La6MnGe2S14 in P3 | r²SCAN | hole effective mass in the ab plane: 7.1 m₀ | effective hole mass along the crystallographic c axis: 8.8 m₀
Sn3Ge3Si2 in Pm, Tl substituting for Sn (next to 2 Ge, 1 Si and 1 Sn), 1 in 12 | HSE06 | ΔE_sub: 1.22 eV
Rb2MoCl2F4 in C2/m | r2SCAN+U | main component V_zz of the EFG tensor at F: 7.55 ×10²¹ V/m² | η of the EFG at F: 0.71
palladium gold boride Pd3AuB in Pm-3m | r²SCAN | ε_1 at 633 nm: -8.5 | imaginary permittivity ε″ at 633 nm: 28
lithium uranate in Cmmm | MACE-MPA-0 (machine-learned potential) (remark: doubtful: it relaxed to a cell whose proportions differ from the given one's by over 8%; without LO-TO splitting) | maximum zone-center phonon frequency (no LO-TO splitting): 684 1/cm
intermetallic Sc2IrPd in P4/mmm | r²SCAN | volume: 17.1 Å³ per atom
ordered Sr0.75Ca0.25S in P4/mmm, absolute temperature 600 K | r2SCAN+rVV10 | phonon frequency below which 50% of the heat is carried for a grain size of 100 nm: 82 1/cm | phonon frequency below which 90% of the heat is carried for a grain size of 100 nm: 138 1/cm
Ra2ZnF6 in P-3m1 | PET-MAD-S 1.6 (machine-learned potential) | volume: 16.1 Å³ per atom